compound & measured & method & average linear thermal expansion coefficient at 300 K [ppm/°C] & mean Gruneisen parameter ⟨γ⟩ (300 K) & heat capacity at 300 K under constant pressure [J/(mol K)] & entropy at 298.15 K [J/(mol K)] \\
\hline
δ-HfN & linear thermal expansion coefficient = 6.9 10⁻⁶/K (cubic B1, 273 to 1273 K), heat capacity = 40.4 J/(mol K), standard entropy = 45.2 J/(mol K) (cubic, 298 K) & PET-OMAD-S (machine-learned potential) & 5.549 & 1.531 & 39.56 & 45.00 \\